LaNiAs₂ [#63] / DFT (r2SCAN) / cell volume per atom: 19.7 Å³/atom
HfIr₅Al₄ [#123] / DFT (r2SCAN) / cell parameter a: 2.974 angstrom / lattice constant c: 16.00 angstrom / calculated density: 14.64 g/cc / average nearest-neighbor distance: 2.605 angstrom / shortest interatomic distance: 2.574 angstrom
Mn₂Pd₅Pt₂ [#2] / DFT (r2SCAN) / incompressibility: 179 GPa
VMnAl₂ [#216] / DFT (r2SCAN) / V 3d partial density of states at the Fermi level per eV per V atom: 0.69 / Mn 3d partial density of states at the Fermi level per eV per Mn atom: 0.58 / Al 3p partial density of states at the Fermi level per eV per Al atom: 0.21
AuZn₁₅ [#187] / DFT (r2SCAN) / stiffness coefficient c11: 159 GPa / stiffness coefficient c12: 67.2 GPa / stiffness coefficient c13: 90.0 GPa / stiffness coefficient c33: 93.8 GPa / stiffness coefficient c44: 55.6 GPa
Y₃Ga₅O₁₂ garnet / DFT (r2SCAN) / G_Hill: 89.99 GPa / E_VRH: 230.6 GPa / elastic stiffness coefficient c11: 288.1 GPa / elastic stiffness coefficient c12: 119.3 GPa / elastic stiffness coefficient c44: 93.90 GPa; vs experimental value: shear modulus = 92 GPa (garnet, single crystal, average from measured elastic constants, Brillouin scattering), Young's modulus = 235 GPa (garnet, single crystal, average from measured elastic constants, Brillouin scattering), C11 = 290 GPa (garnet), C12 = 117 GPa (garnet), C44 = 95.5 GPa (garnet)
Ba₃Sc₂HfO₉ [#164], -1% biaxial strain in the (0001) plane / DFT (r2SCAN) / D(E) averaged from about 0.4 eV below to about 0.4 eV above EF: 0.786 states/eV per atom / elastic strain energy: 2.475 meV per atom / average of the two in-plane principal stresses (tension taken as positive): -2.442 GPa
Ca3UNp2N6 [C2/m] / DFT (r2SCAN) / magnetic moment per atom: 0.67 μ_B/atom
La2YScSb4 [P2/m] / r2SCAN+rVV10 (remark: metallic, and in good metals electrons carry most of the heat) / Pugh's ductility index (B/G): 1.74 / longitudinal speed of sound: 4.27 km s⁻¹ / transverse speed of sound: 2.43 km s⁻¹ / Debye-averaged speed of sound: 2.70 km s⁻¹ / θ_Debye: 256 K / lower limit of lattice thermal conductivity: 0.52 W/m·K
CuCdAlTe₃ [#8] / r2SCAN+rVV10 and r2SCAN / vibrational frequency with the highest IR intensity: 253 cm⁻¹ / integrated intensity of the strongest infrared absorption band: 292 km/mol / total IR intensity: 1018 km/mol / largest ωLO among the polar modes: 341 cm⁻¹
K3LiO2 [Ibam] / DFT (r2SCAN) / lowest ω_opt(Γ) (< 0 if imaginary): 43.32 cm⁻¹
AgLu₂AsSe₂ [#119], on the lattice of AgIn2AsSe2 / MS0 / calculated direct gap Eg,dir: 1.908 eV
Ta₅VSe₄ [#65] / vdW-DF-C09 (remark: doubtful: it includes the strain energy of another functional's geometry) / E_mix (ref. Ta₃Se₂ and V₃Se₂, both I4/mmm): 9.627 meV per atom
ZnGaAlSe₄ [#82] / DFT (r2SCAN) / Fröhlich coupling constant α for electrons: 0.469 / electron-polaron binding energy Eb: 15 meV / conduction-band polaron mass: 0.21 m_e / Frohlich coupling strength for holes: 0.954 / hole-polaron binding energy Eb: 31 meV
TiNiPd [#12] / DFT (r2SCAN) / stiffness coefficient c11: 286 GPa / stiffness coefficient c12: 141 GPa / stiffness coefficient c13: 145 GPa / stiffness coefficient c22: 216 GPa / stiffness coefficient c23: 162 GPa / stiffness coefficient c33: 248 GPa
Cu₂BeSnS₄ [#121] / DFT (r2SCAN) / Cu 3d electron count per atom (filled states): 9.7 / band center ε_3d − E_VBM of occupied Cu states: -1.97 eV / Sn 5s electron count per atom (filled states): 1.2 / band center ε_5s − E_VBM of occupied Sn states: -9.03 eV / Sn 5p electron count per atom (filled states): 1.9 / S 3p electron count per atom (filled states): 4.7
sulvanite-type copper tantalum telluride, hole transport / r2SCAN+SOC (remark: The undoped crystal's own electrons and holes change the coefficient by 10 μV/K or more up to 10¹⁸ per cm³ at 900 K, and the second set's often at heavier doping and lower temperature too. Those values hang on the gap, and on giving electrons and holes the same relaxation time. r2SCAN usually makes a gap too narrow. HSE06 gives these bands a gap of 1.58 eV) / thermoelectric power (TEP) at 300 K with doping of 1e+18 per cubic centimetre: 454 μV/K / thermoelectric power (TEP) at 300 K with doping of 1e+19 per cubic centimetre: 261 μV/K / thermoelectric power (TEP) at 300 K with doping of 1e+20 per cubic centimetre: 104 μV/K / thermoelectric power (TEP) at 300 K with doping of 1e+21 per cubic centimetre: 47 μV/K
Ge/In₀.₄₃₇₅Al₀.₁₂₅Ga₀.₄₃₇₅P heterojunction, coherently strained to (110)-oriented GaAs / HSE06+SOC / hole barrier from Ge into In₀.₄₃₇₅Al₀.₁₂₅Ga₀.₄₃₇₅P: 1.094 eV / calculated bandgap of Ge: 0.711 eV / calculated bandgap of In₀.₄₃₇₅Al₀.₁₂₅Ga₀.₄₃₇₅P: 2.121 eV
full-Heusler VRu₂Si, at 7.5 GPa / DFT (r2SCAN) (remark: not the ground state) / cell parameter a: 5.849 angstrom / calculated density: 9.334 g/cc / average nearest-neighbor distance: 2.533 angstrom
YMg₃AsP₂ [#11] / r2SCAN+rVV10 / calculated electronic band gap: 0.00 eV
Zr₄ZnP [#124] / DFT (r2SCAN) / bandwidth of hyperbolic dispersion: 0.00 eV / average interband ε₂ between 800 and 2500 nm: 43
PtCuIn₄(101) slab [#123], outermost layer 2 In, subsurface PtCu / DFT (r2SCAN) / average surface stress (fxx + fyy)/2 (positive in tension): 0.4 N/m
diamond-cubic carbon, Auᵢ migration, +1 charge state / hybrid DFT (HSE06) / migration energy barrier for 3D percolation: 5.05 eV
MnPd₁₁ [#71], +1.6% biaxial strain in the (001) plane, other dimensions held / DFT (PBEsol) (remark: not the ground state) / D(E) averaged from about 0.4 eV below to about 0.4 eV above EF: 1.497 states/eV per atom / spin polarisation of the electronic states near the Fermi level: 6.80 % / max. atomic spin moment ms: 3.962 Bohr magnetons / elastic strain energy: 9.106 meV per atom / average of the two in-plane principal stresses (tension taken as positive): 5.957 GPa